{"compound": "LiGaGe-type LiZnSb", "method": "r2SCAN", "specific heat at constant volume at 298 K [J g⁻¹ K⁻¹]": 0.366}